Calculated properties

| compound | space group | functional | lowest photon energy with direct absorption coefficient α_dir ≥ 1 μm⁻¹ [eV] | calculated E_onset − E_g [eV] | lowest photon energy with direct absorption coefficient α_dir ≥ 10 μm⁻¹ [eV] | direct absorption coefficient at 589 nm [per μm] | ideal solar cell efficiency for a 0.5 μm thick absorber with direct absorption only [%] |
|---|---|---|---|---|---|---|---|
| BaLaF5 | No. 123 | r2SCAN shifted to the HSE06 gap | 8.14 | 0.05 | 8.31 | 0.00 | 0.0 |